According to r2SCAN+rVV10, InAl3Sb4 (P-43m) has an isochoric heat capacity (50 K) of 67.2 J/(mol K), an isochoric heat capacity (100 K) of 120.8 J/(mol K), an isochoric heat capacity (200 K) of 169.6 J/(mol K), an isochoric heat capacity (298 K) of 184.8 J/(mol K), an isochoric heat capacity (600 K) of 195.2 J/(mol K) and an isochoric heat capacity (1000 K) of 198.4 J/(mol K). At the r2SCAN meta-GGA level, orthorhombic Er3Ag3Ga8 (Immm) shows an isochoric heat capacity (50 K) of 147 J/(mol K), an isochoric heat capacity (100 K) of 262 J/(mol K), an isochoric heat capacity (200 K) of 322 J/(mol K), an isochoric heat capacity (298 K) of 336 J/(mol K), an isochoric heat capacity (600 K) of 346 J/(mol K) and an isochoric heat capacity (1000 K) of 349 J/(mol K). At the r2SCAN+U level, tetragonal ErCrO4 (I41/a) shows an isochoric heat capacity (50 K) of 16.8 J/(mol K), an isochoric heat capacity (100 K) of 47.4 J/(mol K), an isochoric heat capacity (200 K) of 88.8 J/(mol K), an isochoric heat capacity (298 K) of 111.0 J/(mol K), an isochoric heat capacity (600 K) of 136.8 J/(mol K) and an isochoric heat capacity (1000 K) of 144.6 J/(mol K). According to r2SCAN meta-GGA, triclinic Ho2Cu(SO4)2(TeO3)2 (P-1) has an isochoric heat capacity (50 K) of 76 J/(mol K), an isochoric heat capacity (100 K) of 178 J/(mol K), an isochoric heat capacity (200 K) of 298 J/(mol K), an isochoric heat capacity (298 K) of 370 J/(mol K), an isochoric heat capacity (600 K) of 466 J/(mol K) and an isochoric heat capacity (1000 K) of 500 J/(mol K).